Computed values

| Formula | Space group | Method | Result |
|---|---|---|---|
| rhombohedral KScSe<sub>2</sub> | R-3m | HSE06 | calculated E<sub>g</sub>^dir 3.11 eV |
| tetragonal RbCuBr<sub>2</sub> | P4<sub>2</sub>/m | r²SCAN+rVV10 | calculated E<sub>g</sub>^dir 2.12 eV |
| monoclinic Sr<sub>2</sub>ZrTiO<sub>6</sub> | P2<sub>1</sub>/c | HSE06 | calculated E<sub>g</sub>^dir 4.28 eV |
| KCuTiS3 | Pnma | HSE06 | calculated E<sub>g</sub>^dir 1.01 eV |
| triclinic Be<sub>4</sub>Br<sub>3</sub>F<sub>5</sub> | P1 | HSE06 | calculated E<sub>g</sub>^dir 6.66 eV; crystal density 2.79 g/cm³; decomposition energy (negative if stable) 39 meV/atom |
| PbNb2O6 | C2/c | HSE06 | calculated E<sub>g</sub>^dir 4.00 eV |
| monoclinic LaBi<sub>2</sub>O<sub>3</sub>Cl<sub>3</sub> | P2<sub>1</sub>/m | r²SCAN+D4 | calculated E<sub>g</sub>^dir 3.68 eV |
| rhombohedral K<sub>3</sub>Ac<sub>2</sub>Te<sub>4</sub>I | R-3m | HSE06 | calculated E<sub>g</sub>^dir 2.64 eV |
| orthorhombic In(CN<sub>2</sub>)F | Pmmm | HSE06 | calculated E<sub>g</sub>^dir 2.42 eV; crystal density 3.83 g/cm³; decomposition energy (negative if stable) 78 meV/atom |
| tetragonal TiWCo<sub>2</sub>Ge<sub>2</sub> | I-42d | HSE06 | calculated E<sub>g</sub>^dir 1.73 eV |
| cubic Ba<sub>3</sub>UO<sub>6</sub> | Fm-3m | HSE06 | calculated E<sub>g</sub>^dir 4.04 eV |
| orthorhombic K<sub>3</sub>SbS<sub>4</sub> | - | HSE06 | calculated E<sub>g</sub>^dir 3.39 eV |
| monoclinic BaMgTe<sub>2</sub> | P2/m | HSEsol | calculated E<sub>g</sub>^dir 2.33 eV; crystal density 4.53 g/cm³; decomposition energy (negative if stable) 110 meV/atom |
| rhombohedral double perovskite Sr<sub>2</sub>CrOsO<sub>6</sub> | - | HSE06 | calculated E<sub>g</sub>^dir 2.90 eV |
| orthorhombic Ba<sub>2</sub>Cu<sub>4</sub>Th<sub>3</sub>S<sub>10</sub> | Fmm2 | HSE06 | calculated E<sub>g</sub>^dir 1.63 eV |
| cubic CsRbCl<sub>2</sub> | Fm-3m | PBE | calculated E<sub>g</sub>^dir 4.87 eV |